Calculated properties

| compound | space group | functional | remark | formation energy from the elements [eV per atom] |
|---|---|---|---|---|
| AuPdSc2 | P4/mmm, #123 | MS-PBEl | doubtful: it includes the strain energy of another functional's geometry | -0.94 |